Q: What does r2SCAN give for Au₃Ca₅ (I4/mcm, no. 140)?
A: The unit cell volume (32 atoms) is 887.7 Å³ and the volume per atom is 27.74 Å³.

Q: What does r2SCAN+rVV10 give for PtHfS₄ (C2/m, no. 12)?
A: The cell volume V is 251.2 Å³ and the number of atoms in the cell is 12.

Task: estimate the PBEsol result for KMnS2 (I-4m2) (remark: not the ground state).
Answer: unit-cell volume 176.3 Å³ and number of formula units Z 2

Q: What does r2SCAN+U give for HfNi₂BaO₆ (P1, no. 1)?
A: The unit cell volume is 976.8 Å³, the number of formula units Z is 8 and the volume per atom is 12.21 Å³.

Q: What does r2SCAN give for Ni₈CsSi₈ (P4/m, no. 83)?
A: The volume of the unit cell (17 atoms) is 268.1 Å³ and the volume per atom is 15.77 Å³.

Q: What does PBEsol give for Sn₂Au₃Pd₃ (Amm2, no. 38)?
A: The conventional cell volume is 271.7 Å³, the number of atoms in the cell is 16 and the volume per atom is 16.98 Å³.

Q: What does r2SCAN give for GaNb₂Zr (Cmcm, no. 63)?
A: The volume of the conventional unit cell (Z = 4) is 299.0 Å³ and the volume per atom is 18.69 Å³.

Q: What does PBE give for Ni₂Co₂Zr₃Si₅ (Pmm2, no. 25)?
A: The cell volume (12 atoms) is 189.0 Å³.

Q: What does r2SCAN+rVV10 give for BiAgLi₂Se₃ (R3m, no. 160)?
A: The volume of the unit cell (hexagonal axes, 21 atoms) is 469.4 Å³ and the volume per atom is 22.35 Å³.

Task: estimate the PET-MAD-S 1.6 (machine-learned potential) result for NiBeMg₅S₈ (Immm, no. 71).
Answer: conventional cell volume 523.8 Å³ and number of atoms in the cell 30

Q: What does HSE06 give for TiHf₃CN₂ (I4mm, no. 107)?
A: The unit cell volume (14 atoms) is 181.2 Å³.

Q: What does r2SCAN+U give for V₂Sm₂O₇ (Fd3̄m, no. 227)?
A: The unit cell volume is 1044 Å³, the number of formula units Z is 8 and the volume per atom is 11.86 Å³.

Q: What does r2SCAN give for delafossite CuLaO₂ (R3̄m, no. 166)?
A: The unit cell volume (hexagonal axes, Z = 3) is 217.0 Å³ and the volume per atom is 18.09 Å³.

Task: estimate the r2SCAN+rVV10 result for ReW3Se4Te4 (P3m1).
Answer: unit-cell volume 277.7 Å³, number of formula units Z 1 and volume per atom 23.14 Å³

Q: What does WC give for HgCaBr₂ (R3̄m, no. 166)?
A: The cell volume (hexagonal axes, Z = 3) is 436.5 Å³.

Q: What does PBE give for zinc-blende BeSe (F-43m)?
A: The volume of the unit cell is 139.1 Å³ and the number of atoms in the cell is 8.

Q: What does rev-vdW-DF2 give for Cu₂CeSi₂ (I4/mmm, no. 139)?
A: The unit cell volume is 162.4 Å³, the number of atoms in the cell is 10 and the volume per atom is 16.24 Å³.

Task: estimate the PBEsol result for BiAl₂SbO₈ (Cmmm, no. 65).
Answer: unit cell volume (24 atoms) 258.2 Å³ and volume per atom 10.76 Å³

Q: What does r2SCAN give for AlRu₄Ti₅ (P4/mmm, no. 123)?
A: The unit cell volume (Z = 1) is 147.1 Å³.

Q: What does PBE give for VLi₃S₄ (I4̄2m, no. 121)?
A: The unit cell volume (16 atoms) is 334.4 Å³ and the volume per atom is 20.90 Å³.

Q: What does PBE give for BaLaSn2O6 (R32)?
A: The unit cell volume (hexagonal axes, Z = 3) is 454.3 Å³.

Q: What does HSE06 give for CF-type Al₂CaO₄?
A: The cell volume V (Z = 4) is 262.6 Å³.

Q: What does PBE give for Cu₄KAsS₄ (P2₁, no. 4)?
A: The unit cell volume is 400.6 Å³ and the number of formula units Z is 2.

Q: What does PBEsol give for Zn₂ZrMg (Amm2, no. 38)?
A: The unit cell volume is 140.6 Å³ and the number of atoms in the cell is 8.

Q: What does HSE06 give for PdSe₂F (C222₁, no. 20)?
A: The conventional cell volume is 304.4 Å³ and the number of formula units Z is 4.

Q: What does PBEsol give for ordered PtSi₀.₇₅Ge₀.₂₅ (Pm, no. 6)?
A: The cell volume is 121.8 Å³, the number of atoms in the cell is 8 and the volume per atom is 15.22 Å³.

Q: What does PBEsol give for InScO3 (C2/m)?
A: The volume of the conventional unit cell (20 atoms) is 250.0 Å³.

Q: What does HSEsol give for Ag₂ScY (P4/mmm, no. 123)?
A: The unit cell volume is 85.46 Å³, the number of formula units Z is 1 and the volume per atom is 21.36 Å³.

Q: What does r2SCAN+rVV10 give for SrO₂H₂ (P6₃mc, no. 186)?
A: The unit cell volume (10 atoms) is 111.9 Å³.

Q: What does r2SCAN+SOC give for Cu₄Si (I4/m, no. 87)?
A: The unit cell volume (10 atoms) is 115.5 Å³.

Q: What does HSE06+D3 give for Mg₄CaS₅ (R3m, no. 160)?
A: The unit cell volume (hexagonal axes) is 532.5 Å³ and the number of formula units Z is 3.

Q: What does PBEsol give for ordered Cd₀.₅Hg₀.₅S (R3m, no. 160)?
A: The unit cell volume (hexagonal axes, 12 atoms) is 301.2 Å³.